| Formula | Symmetry | Theory | Theoretical Kane energy at the minimum direct band gap [eV] |
|---|---|---|---|
| ordered Ga0.2Al0.8Sb | Imm2, No. 44 | DFT (r2SCAN) | 10.71 |